Simulation summary

formula & space group & system & theory & remark & result \\
\hline
chalcopyrite MgSnAs2 & - & - & r2SCAN meta-GGA & without LO-TO splitting & highest Γ-point phonon frequency 289 1/cm \\
Hf4C2AsS & P-6m2 & - & r2SCAN meta-GGA & - & Hf–C nearest-neighbor distance 2.30 Å; Hf–S nearest-neighbor distance 2.67 Å; Hf–As nearest-neighbor distance 2.72 Å \\
Sc6BiP4 & Cmcm & - & r2SCAN meta-GGA & - & average net Bader charge per Sc atom 1.54 e; average net Bader charge per Bi atom -1.71 e; average net Bader charge per P atom -1.89 e \\
Ni3RhSi4 & Pm & - & r2SCAN meta-GGA & - & imaginary part of the interband dielectric function at 3 eV 14; imaginary part of the interband dielectric function at 5 eV 13 \\
InS & Pnnm & - & r2SCAN meta-GGA & - & hole Fröhlich coupling constant 0.89; Fröhlich α for electrons 0.75 \\
RhZn3 & P63/mmc & - & r2SCAN meta-GGA & - & Rh–Zn nearest-neighbor distance 2.65 Å; shortest Zn–Zn bond length 2.65 Å \\
Mg6PtAg2 & P-3m1 & (10-10) surface, 16.2 Å film & HISS & doubtful: it includes the strain energy of another functional's geometry & γ_surf 0.98 J/m² \\
RhPt9Al2 & P4/mmm & - & r2SCAN meta-GGA & - & (ρλ)_max (worst transport axis) 15.0 ×10⁻¹⁶ Ω m²; transport spin polarization 6 % \\
η-trimanganese dinitride & - & T = 600 K & r2SCAN meta-GGA & - & frequency ω at which the normalized cumulative κ_L reaches 50% 133 1/cm; frequency ω at which the normalized cumulative κ_L reaches 90% 279 1/cm \\
Mn2CoZnC & P4/mmm & - & SCAN & doubtful & mean atomic volume 11.6 Å^3/atom \\
AuGeSi & Pmm2 & - & r2SCAN meta-GGA & - & imaginary part of the interband dielectric function at 0.5 eV 4.6; imaginary part of the interband dielectric function at 0.75 eV 9.9; imaginary part of the interband dielectric function at 1 eV 8.3; imaginary part of the interband dielectric function at 1.25 eV 12; imaginary part of the interband dielectric function at 1.5 eV 18; imaginary part of the interband dielectric function at 2 eV 10 \\
NaCdVO4 & Cmcm & mobile holes (h⁺) & HSE06+SOC & - & thermoelectric power at 600 K and a carrier density of 1e+18 cm⁻³ 703 μV K⁻¹; thermoelectric power at 600 K and a carrier density of 1e+19 cm⁻³ 506 μV K⁻¹; thermoelectric power at 600 K and a carrier density of 1e+20 cm⁻³ 316 μV K⁻¹; thermoelectric power at 600 K and a carrier density of 1e+21 cm⁻³ 169 μV K⁻¹ \\
Ca4Mn3TiO10 & P1 & - & HSE06 hybrid DFT & - & theoretical spin-resolved band gap (one channel) 2.80 eV \\
barium dicarbide (BaC2) & C2/m & - & AFQMC & - & cohesive energy per atom 5.769 eV per atom \\
V2O3F & Amm2 & - & r²SCAN+U & - & u_rms(V) along a at 298 K 0.054 Å; RMS atomic displacement (V, b axis, 298 K) 0.058 Å; root-mean-square displacement of vanadium along the c axis at 298 K 0.070 Å; u_rms(O) along a at 298 K 0.067 Å; RMS atomic displacement (O, b axis, 298 K) 0.069 Å; root-mean-square displacement of oxygen along the c axis at 298 K 0.085 Å \\
ordered Si0.5Sn0.25Ge0.25 & Cc & uniaxial strain ε = -1% along [001] & SevenNet-0 (machine-learned potential) & - & strain-induced change in total energy 0.536 meV per atom; applied uniaxial stress (σ > 0 for tension) -0.712 GPa \\